{"formula": "Ba2Ir2Sn2N", "sg": "C2/m", "xc": "DFT-r2SCAN", "absorptive part ε_2 of the interband dielectric function averaged from 800 to 2500 nm": 15}
{"formula": "Ti4Pd3Al2", "sg": "C2/m", "xc": "DFT-r2SCAN", "mean net atomic charge of Ti from Bader analysis [e]": 1.06, "mean net atomic charge of Pd from Bader analysis [e]": -1.76, "mean net atomic charge of Al from Bader analysis [e]": 0.51}
{"formula": "RhSi3P3", "sg": "P21", "case": "hole carriers", "xc": "HSE06 + spin-orbit coupling", "maximum PF/τ at 300 K [×10¹⁰ W/(m K² s)]": 13, "maximum PF/τ at 600 K [×10¹⁰ W/(m K² s)]": 28, "maximum PF/τ at 900 K [×10¹⁰ W/(m K² s)]": 39}
{"formula": "P4Se2S3", "sg": "C2/c", "xc": "r²SCAN+D3(BJ)", "D_calc [g/cm^3]": 2.963, "average nearest-neighbour interatomic distance [Å]": 2.160, "a-axis length [Å]": 9.576, "unit cell dimension b [Å]": 11.04, "cell length c [Å]": 8.414, "conventional-cell β [°]": 107.7}